When Li₃Ba₂US₆ (space group C2/m, monoclinic) is calculated with r2SCAN+rVV10, the magnetic moment is 0.00 μB per atom. We ran r2SCAN+rVV10 on AgBi2F12 (space group P-1) and found that its magnetic moment is 0.00 μB per atom. When ReGaSi (space group I4mm) is calculated with r2SCAN, the magnetic moment is 0.00 μB per atom. When Sr₅Ru₂N₇ (space group P-1, triclinic) is calculated with r2SCAN, the magnetic moment is 0.00 μB per atom. We ran r2SCAN+rVV10 on Sb₁₆Te₃ (space group R-3m, rhombohedral) and found that its magnetic moment is 0.00 μB per atom. When FeCu₇ (space group I4/mmm, tetragonal) (with the lattice vectors of FePd₇) is calculated with LDA, the magnetic moment is 0.39 μB per atom. When NiPd₁₂Al₃ (space group P4/mmm, tetragonal) is calculated with r2SCAN, the magnetic moment is 0.00 μB per atom. When Fe₂Ge₃ (space group P-4c2, tetragonal) is calculated with r2SCAN+D4, the magnetic moment is 0.00 μB per atom.